{"compound": "LiYMo3O8", "space_group": "P3m1, No. 156", "system": "point defect V_O× (next to 1 Li), supercell size: 26 atoms", "method": "HSE06", "largest displacement magnitude among host-lattice atoms [Å]": 0.459}
{"compound": "ScOsGe", "space_group": "P-62m, No. 189", "system": "point defect H_i×, supercell size: 27 atoms", "method": "r²SCAN", "largest displacement magnitude among host-lattice atoms [Å]": 0.079}